Computed values

A15 Mo3Ga in Pm-3n; DFT-r2SCAN; volume of the unit cell (8 atoms) 120.6 Å³
Rh2ZrS5 in R-3c; r2SCAN+rVV10; unit cell volume (hexagonal axes) 2661 Å³; number of atoms in the cell 144
Ba2CuAs in R-3m; DFT-r2SCAN; unit cell volume (hexagonal axes, 12 atoms) 457.9 Å³
Li2Tl2STeSe2 in P1; HSEsol; volume of the conventional unit cell 214.8 Å³; number of atoms in the cell 8
Ba3Er2P4S16 in Pbcn; MS2; volume of the conventional unit cell (100 atoms) 2512 Å³
4H-Ag in P63/mmc; revTPSS; cell volume (4 atoms) 66.71 Å³
Rb2SrZnF6 in P4/mmm; DFT-PBEsol; volume of the unit cell (Z = 1) 175.5 Å³
FeCo2Ni in P4/mmm; DFT-PBEsol; unit cell volume 42.34 Å³; number of atoms in the cell 4; volume per atom 10.58 Å³
CSi3 in P-4m2; MEAM (force field); volume of the unit cell (4 atoms) 60.98 Å³
Ru8SiGe3 in Pm; DFT-r2SCAN; unit cell volume (12 atoms) 163.1 Å³; volume per atom 13.60 Å³
YScPd2Ga2 in P-3m1; PET-OMAD-S (machine-learned potential); conventional cell volume 108.9 Å³; number of formula units Z 1; volume per atom 18.15 Å³
ScCu4Cd in F-43m; DFT-PBEsol; cell volume 335.6 Å³; number of atoms in the cell 24; volume per atom 13.98 Å³
Cs2KInBr3Cl in Pm; DFT-PBEsol; conventional cell volume 312.9 Å³; number of formula units Z 1
Ti2Nb2C3N in Cmmm; BEEF-vdW; cell volume (16 atoms) 170.4 Å³; volume per atom 10.65 Å³
Ba5Ta4O15 in P-3m1; DFT-r2SCAN; conventional cell volume (24 atoms) 345.1 Å³
Ca5SSe4 in Immm; DFT-PBEsol; unit cell volume 493.5 Å³; number of formula units Z 2
Sm3Sc(HO2)(SeO4)4(OH)3·4H2O in P1; r2SCAN+rVV10; volume of the unit cell (45 atoms) 489.6 Å³
CoThTe3 in Cmcm; DFT-r2SCAN; unit-cell volume (Z = 4) 516.8 Å³
KCl3 in C2/m; r2SCAN+rVV10; cell volume (8 atoms) 251.2 Å³
La2CoGeO6 in P4/mmm; DFT-PBEsol; conventional cell volume 113.0 Å³; number of formula units Z 1
CdHg3Te4 in P-43m; RPBE; unit cell volume 307.3 Å³; number of formula units Z 1
BaMgPb in P4/nmm; DFT-HSE06; unit-cell volume 205.2 Å³; number of formula units Z 2
WMoS4 in C2/m; PBE+D3(BJ); cell volume V 416.3 Å³; number of atoms in the cell 24; volume per atom 17.35 Å³
InVO4 in I41/a; PET-MAD-S 1.6 (machine-learned potential); unit cell volume (24 atoms) 263.5 Å³